crystal; space group; case; method; remark; result; experiment
monoclinic ordered In0.5Ga2.5N2; #12; -; r²SCAN; -; "theoretical density 6.26 g/cm^3; E_hull (compound itself excluded from the hull) 45 meV atom⁻¹; atomization energy per atom 4.05 eV per atom; N(EF) 0.09 per eV per atom"; -
hexagonal Gd3FeGaS7; #173; -; r²SCAN; -; theoretical density 5.43 g/cm^3; -
amorphous hafnium magnesium silicon oxide (Mg/(Hf+Mg+Si) = 0.21, Si/(Hf+Mg+Si) = 0.07); -; -; r²SCAN+rVV10; a learned potential made the glass; "density (d) 8.065 g/cm^3; E-modulus 135.940 GPa; mean cation coordination number 5.958; avg. bond length 2.070 Å; formation energy E_f -3.543 eV per atom"; -
orthorhombic Cs3OCl; #62; -; r²SCAN; -; "theoretical density 4.30 g/cm^3; E_hull (compound itself excluded from the hull) -11 meV atom⁻¹; atomization energy per atom 2.82 eV per atom"; -
monoclinic Sm5DyN6; #12; -; r²SCAN; 4f levels left out; theoretical density 8.70 g/cm^3; -
cubic Sc4Zr3Pt8; #221; -; r²SCAN; -; "theoretical density 11.95 g/cm^3; atomization energy per atom 6.31 eV per atom; N(EF) 0.617 per eV per atom"; -
TlH3Cu2S2O10; C2/m; -; r²SCAN; -; "theoretical density 4.649 g/cm^3; average nearest-neighbor distance 1.479 Å; lattice parameter along the a axis 9.010 Å; b-axis lattice constant 6.399 Å; lattice parameter c 7.774 Å; β (conventional cell) 117.1 deg"; -
orthorhombic Ti5Si4; #62; -; r²SCAN; -; "theoretical density 4.30 g/cm^3; E_hull (compound itself excluded from the hull) -17 meV atom⁻¹; atomization energy per atom 5.49 eV per atom; N(EF) 0.52 per eV per atom"; Ti5Si4 (tetragonal, P41212): density 4.25 g/cm³
orthorhombic TiNbCoNiSi2; #26; -; r²SCAN; -; "theoretical density 6.66 g/cm^3; E_hull (compound itself excluded from the hull) 0 meV atom⁻¹; atomization energy per atom 5.75 eV per atom; N(EF) 0.16 per eV per atom"; -
Y4SiGeTe2; Imma; Imma order with 62% unlike pairs; r²SCAN; -; "theoretical density 5.373 g/cm^3; average nearest-neighbor distance 2.945 Å; lattice parameter along the a axis 8.495 Å; b-axis lattice constant 12.08 Å; lattice parameter c 8.572 Å"; -
ReB2-type manganese diboride; -; -; r²SCAN; -; "theoretical density 5.53 g/cm^3; atomization energy per atom 5.44 eV per atom; N(EF) 0.231 per eV per atom"; MnB2 (hexagonal, P6/mmm): density 5.34 g/cm³ (theoretical density from lattice)
rhombohedral K2Pd2Sb; #166; -; r²SCAN; -; "theoretical density 3.62 g/cm^3; E_hull (compound itself excluded from the hull) 47 meV atom⁻¹; atomization energy per atom 2.88 eV per atom; N(EF) 0.60 per eV per atom"; -